Compound  Space group  System  Theory  Result
CuHg2AlSe4  #82  conduction electrons  HSE06 with spin–orbit coupling  maximum power factor divided by relaxation time at 300 K 1.2 ×10¹⁰ W/(m K² s); maximum power factor divided by relaxation time at 600 K 3.1 ×10¹⁰ W/(m K² s); maximum power factor divided by relaxation time at 900 K 5.7 ×10¹⁰ W/(m K² s)
CsCuHfTe2S  Cmcm  -  r²SCAN+rVV10  tellurium 5s band centre (filled states only, valence band top at zero) -11.45 eV; 5p orbital population per Te atom (occupied states) 4.7; tellurium 5p band centre (filled states only, valence band top at zero) -2.84 eV; 3p orbital population per S atom (occupied states) 4.9; sulfur 3p band centre (filled states only, valence band top at zero) -3.92 eV
Y3SbO7  #63  -  r2SCAN meta-GGA  electron polaron level below the CBM 2.60 eV; self-trapping energy of the electron polaron 0.68 eV; Y-centered electron polaron level depth 0.00 eV
Bi9I2  #11  -  r²SCAN+rVV10  volume-normalized absorption cross section of a small nanosphere in water (400–700 nm) 8.2 μm²/μm³; volume-normalized absorption cross section of a small nanosphere in water (700–1350 nm) 3.2 μm²/μm³